Computed values

Calculations on Cd5 S2 Se1 Te2 (space group R3m, rhombohedral) with Stillinger-Weber (force field) yield a volume of the conventional unit cell (hexagonal axes) of 864.8 Å³, a number of formula units Z of 3 and a volume per atom of 28.83 Å³.
Calculations on Si1 V1 (space group Cmmm, orthorhombic) with PBEsol yield a unit cell volume (Z = 2) of 50.87 Å³.
With LDA, we obtain for Mo5 Nb3 (space group Cmmm, orthorhombic) a cell volume V of 253.7 Å³, a number of atoms in the cell of 16 and a volume per atom of 15.86 Å³.
Calculations on Nb2 O6 Sr1 (space group C2/m, monoclinic) with r²SCAN yield a volume of the unit cell of 265.0 Å³ and a number of atoms in the cell of 18.